Simulation summary

compound; space group; system; functional; remark; result
ScErNa2Te4; #10; -; r2SCAN+rVV10; -; CBM effective mass 0.63 mₑ
Ca3SrTe4; #65; -; r2SCAN with spin–orbit coupling; -; intrinsic conductivity per unit relaxation time (σ/τ) at T = 900 K 0.00024 ×10¹⁸ per Ω m s
ZnIr2La4; #8; -; r2SCAN; -; "average atomic basin volume of lanthanum from Bader analysis 26.9 Å3; average atomic basin volume of iridium from Bader analysis 31.9 Å3; average atomic basin volume of zinc from Bader analysis 30.3 Å3"
TaNb3Mo4; Pmmm; -; AM05; doubtful: it includes the strain energy of another functional's geometry; E_form -0.12 eV/atom
Cu3VP4O16; #6; -; r2SCAN; -; "number of electrons in occupied 3d states per Cu atom 9.1; barycentre of the filled part of the Cu 3d band referenced to the Fermi energy -2.84 eV; number of electrons in occupied 3d states per V atom 2.9; barycentre of the filled part of the V 3d band referenced to the Fermi energy -5.22 eV; number of electrons in occupied 3p states per P atom 1.0; barycentre of the filled part of the P 3p band referenced to the Fermi energy -6.17 eV"
SrNiS2O8; #148; -; r2SCAN+U and HSE06; -; static dielectric constant ε0 8.0
WPr3O6Cl3; #176; -; r2SCAN; -; CBM effective mass 4.70 mₑ
TaNb2TiSi4; #25; -; PBEsol; doubtful; DOS within ~0.2 eV of EF 0.436 states/eV per atom
CsCl-type AgLi; #221; free carriers (electrons); HSE06 with spin–orbit coupling; -; "Seebeck coefficient S at T = 300 K and doping concentration 1e+18 cm⁻³ -2 uV/K; Seebeck coefficient S at T = 300 K and doping concentration 1e+19 cm⁻³ -2 uV/K; Seebeck coefficient S at T = 300 K and doping concentration 1e+20 cm⁻³ -2 uV/K; Seebeck coefficient S at T = 300 K and doping concentration 1e+21 cm⁻³ -3 uV/K"
cubic Laves phase Al2La; -; -; r2SCAN; -; "shear modulus G 48 GPa; Young's modulus (Y) 118 GPa"
PdMn3; #123; -; r2SCAN; -; "calculated density 7.63 g cm⁻³; decomposition energy ΔEd (compound minus competing phases) 2 meV atom⁻¹; cohesive energy (E_coh) 3.72 eV/atom; electronic density of states at the Fermi level N(EF) 0.51 per eV per atom"
Cu2Rb2CsCl6; #12; -; r2SCAN+U+rVV10; -; E_form -1.53 eV/atom
Ga5IrNi4; #123; -; r2SCAN; -; D(EF) with spin-orbit interaction 0.38 per eV per atom
V2Mn; I4/mmm; -; r2SCAN; without LO-TO splitting; highest phonon wavenumber at q = 0 (without LO–TO splitting) 370 cm⁻¹
In3Zn3Y2; #47; -; r2SCAN; -; "free-carrier plasma energy without interband screening 5.24 eV; minimum Drude plasma frequency over polarization directions 4.88 eV; lowest plasmon frequency 12.55 eV; Q_LSP (−ε′/ε″) at 633 nm 0.37; absorptance averaged over the solar spectrum in the opaque limit 34 %; luminous transmittance of a 10 nm thick film 15 %"
Au2SrBaS2F2; #99; -; PBEsol; -; average volume per atom 19.2 A^3/atom
Zr4Os2In5; P2/m; -; r2SCAN; -; "shear modulus G 53 GPa; Young's modulus (Y) 136 GPa"
VLiZnO4; #63; at 5 GPa; PBEsol; -; "lowest zone-centre optic mode frequency (negative when imaginary) 101.6 cm⁻¹; relative permittivity εr (electronic contribution, averaged over directions) 4.470; long-wavelength index of refraction (isotropic average) 2.114"
YCaSr2Te4; #10; -; r2SCAN+rVV10; metallic, and in good metals electrons carry most of the heat; "ratio of bulk to shear moduli (K/G) 1.63; speed of longitudinal sound waves 4.01 km/s; speed of sound (transverse waves) 2.33 km/s; average speed of sound 2.58 km/s; Debye temperature 239 K; κ_min 0.47 W/m-K"
fct PtCo; -; -; PBEsol; -; "majority-spin plasma energy 5.4 eV; density of states at the Fermi energy in the majority spin channel 0.20 per eV per atom; majority-spin electron–phonon coupling constant λ 0.13; electron–phonon transport coupling constant λtr for majority-spin carriers 0.12; Drude plasma energy ħω_p in the minority-spin channel 4.6 eV; minority-spin electronic density of states N_↓(EF) 0.73 per eV per atom"
Hg2TcBr8; C2/m; -; r2SCAN+rVV10; -; "effective mass of holes in a direction inclined at 3° to [101] 1.2 mₑ; effective hole mass parallel to b 9.1 mₑ; mh at 26° to the (001) plane normal 15 mₑ"
CoCu3F8; #1; -; r2SCAN+U; -; "number of electrons in occupied 3d states per Cu atom 9.1; centroid of the occupied Cu 3d PDOS (E_VBM = 0) -3.82 eV; number of electrons in occupied 3d states per Co atom 7.1; centroid of the occupied Co 3d PDOS (E_VBM = 0) -2.09 eV; number of electrons in occupied 2p states per F atom 5.7; centroid of the occupied F 2p PDOS (E_VBM = 0) -4.02 eV"
Hf3Ge0.5Si1.5; #127; configurationally random alloy; r2SCAN; -; "average Hf–Ge nearest-neighbor distance 2.79 Å; average Hf–Si nearest-neighbor distance 2.77 Å; ⟨dNN(Ge–Ge)⟩ 2.57 Å; average Ge–Si nearest-neighbor distance 2.52 Å; ⟨dNN(Si–Si)⟩ 2.46 Å"
W4ZrSc; #216; -; r2SCAN; -; "real relative permittivity (n² − k²) at 633 nm 6.1; imaginary part of the dielectric function at 633 nm 31"